Simulation summary

InRb₃Sb₂ [Ibam] / r2SCAN+rVV10 / theoretical min. direct gap 0.94 eV / theoretical SOC-corrected band gap 0.89 eV